Calculated properties

r²SCAN predicts that Ag$_{2}$Ga$_{3}$Sn (C2/m, monoclinic) has a volume of the unit cell of 229.2 Å³ and a number of atoms in the cell of 12.

PBEsol predicts that TaV$_{8}$Mo (C2/m, monoclinic) has a cell volume V of 273.5 Å³ and a number of formula units Z of 2.